Computed values

Bi2 Ca2 Se1 Sr2 (I4/mmm, No. 139), n-type conduction; HSE06 + spin-orbit coupling; thermopower at 300 K for a doping level of 1e+18 cm⁻³: -162 μV/K; thermopower at 300 K for a doping level of 1e+20 cm⁻³: -43 μV/K
eta-Ta2N3, n-type conduction; r2SCAN + spin-orbit coupling (remark: The undoped crystal's own electrons and holes change the coefficient by 10 μV/K or more up to 10²¹ per cm³ at 300 K, up to 10²¹ at 600 K and up to 10²¹ at 900 K, and the second set's often at heavier doping and lower temperature too. Those values, of which some even have their sign reversed, hang on the overlap, and on giving electrons and holes the same relaxation time. r2SCAN can close a real gap. HSE06 gives these bands no gap); thermopower at 300 K for a doping level of 1e+18 cm⁻³: 5 μV/K; thermopower at 300 K for a doping level of 1e+19 cm⁻³: 5 μV/K; thermopower at 300 K for a doping level of 1e+20 cm⁻³: 5 μV/K; thermopower at 300 K for a doping level of 1e+21 cm⁻³: 6 μV/K
Ba1 O8 Sn1 V2 (C2/m, No. 12), p-type carriers; HSE06 + spin-orbit coupling; thermopower at 300 K for a doping level of 1e+18 cm⁻³: 655 μV/K; thermopower at 300 K for a doping level of 1e+19 cm⁻³: 457 μV/K; thermopower at 300 K for a doping level of 1e+20 cm⁻³: 263 μV/K; thermopower at 300 K for a doping level of 1e+21 cm⁻³: 97 μV/K
Mg2SnSiAs4 (I-4), electrons; r2SCAN + spin-orbit coupling; thermopower at 300 K for a doping level of 1e+18 cm⁻³: -346 μV/K; thermopower at 300 K for a doping level of 1e+19 cm⁻³: -200 μV/K; thermopower at 300 K for a doping level of 1e+20 cm⁻³: -108 μV/K; thermopower at 300 K for a doping level of 1e+21 cm⁻³: -46 μV/K
B2 Ca1 O6 Sr2 (C2/m, No. 12), p-type carriers; r2SCAN + spin-orbit coupling; thermopower at 300 K for a doping level of 1e+18 cm⁻³: 640 μV/K; thermopower at 300 K for a doping level of 1e+19 cm⁻³: 442 μV/K; thermopower at 300 K for a doping level of 1e+20 cm⁻³: 245 μV/K; thermopower at 300 K for a doping level of 1e+21 cm⁻³: 74 μV/K
Mg1 O5 Sn2 (Cmcm, No. 63), p-type carriers; r2SCAN + spin-orbit coupling; thermopower at 300 K for a doping level of 1e+18 cm⁻³: 702 μV/K; thermopower at 300 K for a doping level of 1e+19 cm⁻³: 504 μV/K; thermopower at 300 K for a doping level of 1e+20 cm⁻³: 307 μV/K; thermopower at 300 K for a doping level of 1e+21 cm⁻³: 124 μV/K
Ba2 Bi1 O6 Ta1 (R-3, No. 148), n-type conduction; r2SCAN + spin-orbit coupling; thermopower at 300 K for a doping level of 1e+18 cm⁻³: -514 μV/K; thermopower at 300 K for a doping level of 1e+19 cm⁻³: -318 μV/K; thermopower at 300 K for a doping level of 1e+20 cm⁻³: -146 μV/K; thermopower at 300 K for a doping level of 1e+21 cm⁻³: -50 μV/K
Bi2 S8 Sn5 (P-3m1, No. 164), p-type carriers; HSE06 + spin-orbit coupling; thermopower at 300 K for a doping level of 1e+18 cm⁻³: 73 μV/K; thermopower at 300 K for a doping level of 1e+19 cm⁻³: 79 μV/K; thermopower at 300 K for a doping level of 1e+20 cm⁻³: 72 μV/K; thermopower at 300 K for a doping level of 1e+21 cm⁻³: 12 μV/K
ZrSnO4 (I41/a), holes; r2SCAN + spin-orbit coupling; thermopower at 300 K for a doping level of 1e+18 cm⁻³: 741 μV/K; thermopower at 300 K for a doping level of 1e+19 cm⁻³: 544 μV/K; thermopower at 300 K for a doping level of 1e+20 cm⁻³: 349 μV/K; thermopower at 300 K for a doping level of 1e+21 cm⁻³: 180 μV/K
As3 P1 Si2 Zn2 (C2, No. 5), p-type carriers; r2SCAN + spin-orbit coupling; thermopower at 300 K for a doping level of 1e+18 cm⁻³: 399 μV/K; thermopower at 300 K for a doping level of 1e+19 cm⁻³: 226 μV/K; thermopower at 300 K for a doping level of 1e+20 cm⁻³: 117 μV/K; thermopower at 300 K for a doping level of 1e+21 cm⁻³: 47 μV/K
Nb2 Ru3 Sn2 (R3m, No. 160), n-type conduction; r2SCAN + spin-orbit coupling (remark: The undoped crystal's own electrons and holes change the coefficient by 10 μV/K or more up to 10¹⁸ per cm³ at 300 K, up to 10¹⁹ at 600 K and up to 10²⁰ at 900 K, and the second set's often at heavier doping and lower temperature too. Those values hang on the gap, and on giving electrons and holes the same relaxation time. HSE06 gives these bands a gap of 0.69 eV); thermopower at 300 K for a doping level of 1e+18 cm⁻³: -430 μV/K; thermopower at 300 K for a doping level of 1e+19 cm⁻³: -248 μV/K; thermopower at 300 K for a doping level of 1e+20 cm⁻³: -91 μV/K; thermopower at 300 K for a doping level of 1e+21 cm⁻³: -19 μV/K
HgCdO2 (R-3m), holes; r2SCAN + spin-orbit coupling (remark: The undoped crystal's own electrons and holes change the coefficient by 10 μV/K or more up to 10¹⁹ per cm³ at 900 K, and the second set's often at heavier doping and lower temperature too. Those values hang on the gap, and on giving electrons and holes the same relaxation time. r2SCAN usually makes a gap too narrow. HSE06 gives these bands a gap of 1.96 eV); thermopower at 300 K for a doping level of 1e+18 cm⁻³: 732 μV/K; thermopower at 300 K for a doping level of 1e+19 cm⁻³: 534 μV/K; thermopower at 300 K for a doping level of 1e+20 cm⁻³: 338 μV/K; thermopower at 300 K for a doping level of 1e+21 cm⁻³: 153 μV/K
Se4 Si1 Sn1 (P-42c, No. 112), n-type conduction; r2SCAN + spin-orbit coupling (remark: The undoped crystal's own electrons and holes change the coefficient by 10 μV/K or more up to 10¹⁸ per cm³ at 900 K, and the second set's often at heavier doping and lower temperature too. Those values hang on the gap, and on giving electrons and holes the same relaxation time. r2SCAN usually makes a gap too narrow. HSE06 gives these bands a gap of 1.22 eV); thermopower at 300 K for a doping level of 1e+18 cm⁻³: -281 μV/K; thermopower at 300 K for a doping level of 1e+19 cm⁻³: -115 μV/K; thermopower at 300 K for a doping level of 1e+20 cm⁻³: -52 μV/K
Ca2 Mo1 O6 Zn1 (P2_1/c, No. 14), p-type carriers; r2SCAN + spin-orbit coupling; thermopower at 300 K for a doping level of 1e+18 cm⁻³: 739 μV/K; thermopower at 300 K for a doping level of 1e+19 cm⁻³: 542 μV/K; thermopower at 300 K for a doping level of 1e+20 cm⁻³: 356 μV/K; thermopower at 300 K for a doping level of 1e+21 cm⁻³: 197 μV/K
AgIn5Te8 (P-42m), holes; r2SCAN + spin-orbit coupling (remark: The undoped crystal's own electrons and holes change the coefficient by 10 μV/K or more up to 10¹⁸ per cm³ at 600 K and up to 10¹⁹ at 900 K, and the second set's often at heavier doping and lower temperature too. Those values, of which some even have their sign reversed, hang on the gap, and on giving electrons and holes the same relaxation time. r2SCAN usually makes a gap too narrow. HSE06 gives these bands a gap of 0.90 eV); thermopower at 300 K for a doping level of 1e+18 cm⁻³: 393 μV/K; thermopower at 300 K for a doping level of 1e+19 cm⁻³: 230 μV/K; thermopower at 300 K for a doping level of 1e+20 cm⁻³: 162 μV/K; thermopower at 300 K for a doping level of 1e+21 cm⁻³: 79 μV/K
Li2 O3 Ta1 (C2/m, No. 12), p-type carriers; HSE06 + spin-orbit coupling; thermopower at 300 K for a doping level of 1e+18 cm⁻³: 595 μV/K; thermopower at 300 K for a doping level of 1e+19 cm⁻³: 398 μV/K; thermopower at 300 K for a doping level of 1e+20 cm⁻³: 208 μV/K; thermopower at 300 K for a doping level of 1e+21 cm⁻³: 71 μV/K